Simulation summary

* TiV2O7 in C2, no. 5: r2SCAN+U unit-cell volume (Z = 6) 721.2 Å³, volume per atom 12.02 Å³
* C12H12ClNO2S3 in P-1, no. 2: r2SCAN+rVV10 cell volume 698.1 Å³, number of formula units Z 2, volume per atom 11.26 Å³
* MoGa6 in Fm-3m, no. 225: DFT-r2SCAN volume of the unit cell (28 atoms) 473.9 Å³
* LiFeSi2O6 in C2/c, no. 15: r2SCAN+U unit-cell volume 419.2 Å³, number of atoms in the cell 40